First-principles data

HSE run on hexagonal lanthanum sesquioxide, F–Zr defect pair (F_O–Zr_La) finished: E_bind (> 0 is attractive) for Fermi level at the host's own trapped hole's level = 0.05 eV, E_bind (> 0 is attractive) for EF = Ev + Eg/2 = 0.05 eV
r²SCAN run on ScHf4Ru5 (P4/mmm) finished: lightness in the CIE L*a*b* color space = 76, redness (a*) = 3, CIE 1976 b* coordinate = 6, CIELAB chroma = 7
r2SCAN+rVV10 run on Cs2Mg3SnAs4 (Cm) finished: elastic stiffness C46 = -4.3 GPa
r²SCAN run on In₂ScTi₅ (Amm2) finished: 5p-projected electron count per In site in the occupied bands = 2.9, In 5p-band center vs. EF (occupied states) = -2.32 eV